First-principles data

Sr<sub>2</sub>Pt<sub>4</sub>AgSb<sub>3</sub> in P-4m2 by DFT-r2SCAN -> theoretical band gap in the presence of spin-orbit coupling 0.00 eV
Y<sub>2</sub>Ni<sub>3</sub>PtP<sub>4</sub> in P-4m2 by DFT-HSE06 -> theoretical band gap in the presence of spin-orbit coupling 0.00 eV
ZrIrPtCu in Pmmm by DFT-r2SCAN -> theoretical band gap in the presence of spin-orbit coupling 0.00 eV
HfZrCTe in P63mc by DFT-r2SCAN -> theoretical band gap in the presence of spin-orbit coupling 0.00 eV